orthorhombic Pt8Ba4AsP3 in No. 21 | PET-MAD-S 1.6 (machine-learned potential) | unit cell volume 855.6 Å³ | number of formula units Z 2
Cs2TiF6 in P-3m1 | PBEsol | unit cell volume 163.1 Å³ | number of formula units Z 1
HfGe5N8 in F-43m | PBEsol | unit cell volume 591.9 Å³ | number of formula units Z 4
Y6Hg2AlIn3 in I4mm | PBEsol | unit cell volume (24 atoms) 595.3 Å³
orthorhombic MoNaO3F in No. 62 | HSE06 | unit cell volume (Z = 4) 333.8 Å³ | volume per atom 13.91 Å³
Rh4As4SO3 in Cm | r2SCAN | unit cell volume 350.2 Å³ | number of atoms in the cell 24
tetragonal LGSe in No. 122 | PET-MAD-S 1.6+D3(BJ) (machine-learned potential) | unit cell volume (Z = 4) 365.9 Å³
triclinic lanthanum yttrium scandium oxide (LaY5Sc2O12) in No. 1 | r2SCAN | unit cell volume 289.7 Å³ | number of atoms in the cell 20